Formula  Space group  Theory  Remark  Result
Ba4MnSb3O12  Im-3m, No. 229  r2SCAN+U  -  unit cell volume (Z = 2) 572.8 Å³; volume per atom 14.32 Å³
hcp Cu  P63/mmc  GGA-PBE  -  unit cell volume 24.01 Å³; number of atoms in the cell 2
ScSbSe3  P21/m  PET-OMAD-S+D3(BJ) (machine-learned potential)  -  unit cell volume (10 atoms) 243.0 Å³
magnesium zirconate  R3c, No. 161  r2SCAN meta-GGA  -  unit cell volume (hexagonal axes) 344.0 Å³; number of atoms in the cell 30; volume per atom 11.47 Å³
TaPbSe2  P-6m2, No. 187  GGA-PBE  -  unit cell volume 100.1 Å³; number of atoms in the cell 4
TiMo3S8  P-6m2, No. 187  GFN1-xTB (tight binding)  doubtful: it relaxed to a cell whose proportions differ from the given one's by over 8%  unit cell volume (Z = 1) 213.6 Å³
MgPtTe4  P2/m, No. 10  r2SCAN+rVV10  -  unit cell volume 159.1 Å³; number of formula units Z 1
Sr6Te2SeI6  C2/m, No. 12  MACE-MPA-0+D3(BJ) (machine-learned potential)  -  unit cell volume (Z = 2) 1194 Å³; volume per atom 39.80 Å³
Pd2Si  P-62m  GGA-PBEsol  -  unit cell volume (Z = 3) 125.0 Å³
In2B2P3As  R3m, No. 160  r2SCAN meta-GGA  -  unit cell volume (hexagonal axes, Z = 3) 451.2 Å³
Mg2CdS3  Fdd2  PET-OMAD-S (machine-learned potential)  -  unit cell volume 2230 Å³; number of atoms in the cell 96
HgZn3S2Te2  P3m1, No. 156  SG4  -  unit cell volume (8 atoms) 198.6 Å³
Cr3Sn2O9  Cc, No. 9  PBE+U  -  unit cell volume (56 atoms) 818.7 Å³
HgZnSe2  I-42d, No. 122  SCAN+rVV10  -  unit cell volume 405.1 Å³; number of formula units Z 4
KTl3U2S6  C2/m  r2SCAN+rVV10  -  unit cell volume 664.3 Å³; number of formula units Z 2
YCuP2  I-4m2, No. 119  SevenNet-0 (machine-learned potential)  -  unit cell volume 143.3 Å³; number of formula units Z 2